First-principles data

compound  symmetry  theory  remark  result
VAu2N  I4/mmm  r²SCAN  the magnetic order is undecided  net moment 0.00 μB/formula unit
V2TaMoO8  Cmmm  BLYP  another spin order may be lower  net magnetic moment per formula unit 4.64 μB
Ni9Pt  P4/mmm  r²SCAN  -  total spin moment per formula unit 7.02 μB
CoIn6Bi2  P-62m  r²SCAN+rVV10  -  total spin moment 0.00 μB/formula unit
β-NiB4O7  -  r²SCAN+U  -  net moment 0.00 μB per formula unit
SbTe3  R-3m  vdW-DF3-opt2  -  magnetic moment 0.00 μB per formula unit
CoNiSbI  P3m1  LDA  another spin order may be lower  total magnetic moment per formula unit 2.36 μB
Sr2Sc2O5  Imma  r²SCAN  -  total magnetic moment 0.00 μB per formula unit
CuMnCl3I  P1  GGA-PBEsol  another spin order may be lower  net moment 4.00 μB/formula unit
Fe3P  I-4  GGA-PBE  -  net magnetic moment 5.65 μB per formula unit
Ba3SrSc2Os2O12  Pn-3m  r²SCAN  -  magnetic moment 0.00 μB/formula unit
KHfSe2  R-3m  r²SCAN  -  net magnetic moment 0.00 μB/formula unit
Nb2PtS7  C2/m  r²SCAN+D4  -  net magnetic moment 0.00 μB/formula unit
Co2PtPd  Cmmm  LDA  -  magnetic moment 4.35 μB/formula unit
CsLiGd2S4  Cmcm  r²SCAN+rVV10  -  net moment per formula unit 0.00 μB
Ti2CoGa3  P63/mmc  HSE  -  total spin moment 3.33 μB/formula unit